First-principles data

Q: What does r2SCAN with the gap of HSE06, with independent particles give for BaCaMgTe3 (Pnma)?
A: The extinction coefficient k of the film at 532 nm is 0.00 and the real part of the film's complex refractive index at 532 nm is 2.62.